| Formula | Symmetry | System | Method | Result |
|---|---|---|---|---|
| cubic AuCl3CsK3 | Pm-3m | -3% biaxial strain in the (111) plane | PBEsol | lowest optical phonon at the zone centre (negative if imaginary) 20.46 cm⁻¹; mean electronic relative permittivity 2.787; long-wavelength refractive index (mean over directions) 1.669; birefringence (extraordinary less ordinary index) 0.006 |
| MgHgS2 | P-4m2 | -3% uniaxial strain along [100], other dimensions held | PET-OMAD-S (machine-learned potential) | lowest optical phonon at the zone centre (negative if imaginary) 44.97 cm⁻¹ |